First-principles data

r²SCAN with spin–orbit coupling run on wurtzite-stannite Ag₂HgSnSe₄, mobile holes (h⁺) (remark: The undoped crystal's own electrons and holes change the coefficient by 10 μV/K or more up to 10¹⁹ per cm³ at 300 K, up to 10²⁰ at 600 K and up to 10²⁰ at 900 K, and the second set's often at heavier doping and lower temperature too. Those values, of which some even have their sign reversed, hang on the gap, and on giving electrons and holes the same relaxation time. r2SCAN usually makes a gap too narrow. HSE06 gives these bands a gap of 0.41 eV) finished: thermopower at room temperature for a doping level of 1e+18 cm⁻³ = -16 μV/K, thermopower at room temperature for a doping level of 1e+19 cm⁻³ = 152 μV/K, thermopower at room temperature for a doping level of 1e+20 cm⁻³ = 90 μV/K, thermopower at room temperature for a doping level of 1e+21 cm⁻³ = 48 μV/K
r2SCAN run on U2Pt2In (P4/mbm) finished: density ρ = 14.4 g/cm³
r²SCAN+rVV10 run on Mo2 Se1 Te3 (P6̄m2) finished: hydrostatic pressure coefficient of the energy gap = 34.6 meV/GPa, calculated band gap volume deformation potential = -1.21 eV, calculated dE_g^dir/d ln V = -1.21 eV, bulk modulus under hydrostatic loading = 34.9 GPa
r2SCAN run on Cu2 In1 Si1 (P2₁/m) finished: Cu 3d partial density of states at the Fermi level per eV per Cu atom = 0.093, In 5s partial density of states at the Fermi level per eV per In atom = 0.092, In 5p partial density of states at the Fermi level per eV per In atom = 0.24, Si 3p partial density of states at the Fermi level per eV per Si atom = 0.39
r²SCAN with spin–orbit coupling run on HoP (Fm-3m), electrons (remark: The undoped crystal's own electrons and holes change the coefficient by 10 μV/K or more up to 10²⁰ per cm³ at 300 K, up to 10²⁰ at 600 K and up to 10²¹ at 900 K, and the second set's often at heavier doping and lower temperature too. Those values hang on the overlap, and on giving electrons and holes the same relaxation time. r2SCAN can close a real gap. In the DFT code and without spin-orbit coupling, HSE06 gives these bands no gap) finished: thermopower at room temperature for a doping level of 1e+18 cm⁻³ = -5 μV/K, thermopower at room temperature for a doping level of 1e+19 cm⁻³ = -5 μV/K, thermopower at room temperature for a doping level of 1e+20 cm⁻³ = -6 μV/K, thermopower at room temperature for a doping level of 1e+21 cm⁻³ = -13 μV/K
r2SCAN run on Ca1 Cu1 Si1 (P6̄m2) finished: interband imaginary permittivity ε″ at 0.5 eV = 0.45, interband imaginary permittivity ε″ at 0.75 eV = 6.2, interband imaginary permittivity ε″ at 1 eV = 19, interband imaginary permittivity ε″ at 1.25 eV = 20, interband imaginary permittivity ε″ at 1.5 eV = 15, interband imaginary permittivity ε″ at 2 eV = 13
r2SCAN run on aluminum nitride, vacancy-assisted diffusion of substitutional S on N sites, +2 charge state (remark: The guest and the vacancy have formal charges of one sign, so they may repel, and be kept together only by the definition) finished: energy barrier for migration within the (0 0 1) plane = 4.79 eV, highest saddle-point energy for solute jumps = 4.07 eV, upper limit of the migration energy for three-dimensional diffusion = 4.85 eV
PBEsol+DMFT run on In1 Ru2 Y3 (P4/mmm), +1% (110) biaxial strain finished: largest long-lived d-shell local moment in the paramagnetic state = 0.073 μB, max. d-shell μ_inst = 1.459 μB, mass enhancement factor = 1.083
r²SCAN+rVV10 run on Br6 Hg1 In2 Zr1 (R3) finished: formation energy relative to the convex hull = 93 meV/atom, atomisation energy per atom = 3.12 eV/atom, density ρ = 4.49 g/cm³, ΔE_f with SOC = -1.012 eV/atom
r2SCAN run on Li2 Si1 (R3̄m) finished: modulus of elasticity in shear = 27 GPa, E = 64 GPa; vs experiment: Li2 Si1 (phase not stated): Young's modulus 68 GPa (approximate, read from a plot, nanoindentation)
r²SCAN+rVV10 and r²SCAN run on CdAs2 (I4122) finished: C11 = 54.4 GPa, C12 = 42.4 GPa, C13 = 37.4 GPa, C33 = 96.4 GPa, C44 = 35.1 GPa, C66 = 35.7 GPa
HSE06 run on strontium hexafluoroplumbate (R3̄), fixed BaPbF₆ cell finished: calculated bandgap = 4.97 eV
r²SCAN+U run on Pu(BF4)3 (P63/m) finished: formation energy relative to the convex hull = 0.0 meV/atom, density ρ = 4.08 g/cm³
r²SCAN+rVV10 run on melt-quenched amorphous Ge₀.₂₈Se₀.₂₆As₀.₂₅S₀.₂₁ (remark: a learned potential made the glass) finished: density ρ = 4.125 g/cm³, E = 26.495 GPa, average coordination number = 2.793, mean bond length ⟨d⟩ = 2.385 Å, formation energy per atom = -0.122 eV/atom
r2SCAN run on Bi1 Ir2 Sb1 Zr2 (Pm) finished: bulk/shear modulus ratio = 2.21, longitudinal elastic wave velocity (v_l) = 4.64 km/s, transverse elastic wave velocity v_t = 2.47 km/s, v_m = 2.76 km/s, T_D = 294 K, κ_min = 0.68 W/m-K
r²SCAN+U+rVV10 run on Ca2 Cl8 K1 Mn1 (P2/m) finished: formation enthalpy = -2.10 eV/atom